Crystal, Space group, System, Functional, Remark, Result
F-43m BeTe(110) on F-43m BP(110), -, -, r2SCAN+rVV10 with HSE06 band edges, -, band offset VBM(BeTe) − VBM(BP) -0.308 eV; band offset CBM(BeTe) − CBM(BP) 0.126 eV
CSe2, P42/mnm, +2.25% shear strain between [110] and [001], LAK, doubtful, hole effective mass (harmonic mean over directions) 0.935 mₑ